Within r2SCAN meta-GGA, SnLa₃O₃ (C2/m) (remark: has imaginary modes; without LO-TO splitting) is found to have a maximum zone-center phonon frequency (no LO-TO splitting) of 460 cm^-1.